Computed values

| Crystal | Symmetry | Functional | Remark | Result |
|---|---|---|---|---|
| BaMn2Ge2 | I4/mmm | r2SCAN meta-GGA | other calculations of this phase find no net moment | magnetic moment 5.81 μB/formula unit |
| V2B | I4/m | r2SCAN meta-GGA | - | net moment per formula unit 0.00 μB |
| Pd3Mo2Cl12 | P2/m | r2SCAN+U+rVV10 | - | net moment 4.00 μB per formula unit |
| TaIrCoNi | I-4m2 | DFT-LDA | another spin order may be lower | magnetic moment 0.80 μB/formula unit |
| manganese monogermanide | Pm-3m | HSE12s | another spin order may be lower | net magnetic moment 4.34 μB per formula unit |
| potassium tetrafluorobromate | I4/mcm | r2SCAN+U | - | magnetic moment 0.00 μB per formula unit |
| barite (barium sulfate) | - | r2SCAN meta-GGA | - | magnetic moment per formula unit 0.00 μB |
| antiperovskite Co3MgC | Pm-3m | DFT (PBEsol) | other calculations of this phase find no net moment | magnetic moment 1.01 μB per formula unit |